DFT results

Formula, Space group, Theory, Theoretical onset above band gap [eV], Onset of direct absorption at 10 per μm [eV], Direct absorption at 589 nm [per μm], Efficiency of an ideal solar cell 0.5 μm thick by direct absorption [%]
Sr3La2UN6, C2/m, r2SCAN shifted to the HSE06 gap, 0.32, 2.62, 0.00, 13.9
NbVO4, P21/c, r2SCAN+U shifted to the HSE06 gap, 0.03, 2.76, 0.00, 9.8
AgTeF5, C2/c, r2SCAN shifted to the HSE06 gap, 0.00, 2.51, 0.00, 14.2
Tl2HgUI6, P1, r2SCAN+U shifted to the HSE06 gap, 0.11, 4.18, 0.00, 11.7